Simulation summary

Calculations on TaCo2B2 (space group I4/mmm) with HSE06 hybrid DFT yield a unit cell volume (10 atoms) of 93.91 Å³.
Calculations on monoclinic rubidium potassium iron chloride (RbKFeCl$_4$) (space group No. 4) with r2SCAN+U+rVV10 yield a conventional cell volume of 412.9 Å³, a number of atoms in the cell of 14 and a volume per atom of 29.49 Å³.